| Crystal | Symmetry | Functional | Unit cell volume (16 atoms) [Å³] |
|---|---|---|---|
| CdPbBiSb | I2$_1$2$_1$2$_1$ | PET-OMat-S (machine-learned potential) | 634.7 |